| compound | symmetry | case | functional | remark | result |
|---|---|---|---|---|---|
| β-Si3N4 | P63/m | Ti on Si's site | r2SCAN | - | (-/0) defect level above the top of the valence band 3.22 eV; (2-/-) defect level above the top of the valence band 4.75 eV |
| amorphous Sr20Ti20O60 | - | Cl(O), site-averaged | HSE06 | this method failed its lab check; a learned potential made the glass; the carrier often lies away from the defect | (-/0) defect level above the top of the valence band 4.07 eV; (-/0) defect level below the bottom of the conduction band 0.73 eV; (-/+) defect level above the top of the valence band 3.98 eV; (-/+) defect level below the bottom of the conduction band 0.83 eV |